## IrPt4 in I4/m
HSE06 results
unit cell volume (10 atoms): 148.9 Å³
volume per atom: 14.89 Å³

## Cd6Se5Te in P31m
PBEsol results
unit cell volume (Z = 1): 347.1 Å³
volume per atom: 28.92 Å³

## InGaBN3 in Cm
PBEsol results
unit-cell volume (Z = 2): 124.4 Å³
volume per atom: 10.37 Å³

## Mg5Zn3 in Amm2
r²SCAN results
unit cell volume: 295.9 Å³
number of formula units Z: 2

## ScInO3 in R-3
MACE-MPA-0 (machine-learned potential) results
conventional cell volume (hexagonal axes, Z = 6): 405.6 Å³

## BaIrRhO6 in P-31m
PBEsol results
volume of the unit cell (18 atoms): 264.3 Å³

## La5CeTaN8 in Immm
r²SCAN results
volume of the conventional unit cell (30 atoms): 530.4 Å³

## scandium(III) selenide (Sc2Se3) in R-3c
r²SCAN results
volume of the conventional unit cell (hexagonal axes): 728.4 Å³
number of formula units Z: 6